ordered Ba₀.₁₈₇₅Ca₀.₈₁₂₅ (Amm2)
functional: r2SCAN meta-GGA
saturation magnetization: 0.009 T
spin polarization at EF: -2 %